Crystal	Space group	Theory	Result
C10H18BrNO4S	P21, #4	r²SCAN+rVV10	shear elastic modulus 7.9 GPa; Young's modulus (Y) 20.6 GPa; Poisson's ratio σ 0.31; volumetric mass density 1.75 g/cc; B 17.0 GPa; elastic anisotropy index Aᵁ 0.85
Sr3Sc2Bi4	C2/m, #12	r²SCAN and r²SCAN+rVV10	electronic dielectric constant 12.4; ε0 − ε∞ 7.32; index of refraction (n) 3.52; birefringence magnitude 0.497; normal-incidence reflectance below the band gap 0.311; electronic polarisability 59.7 Å³ per formula unit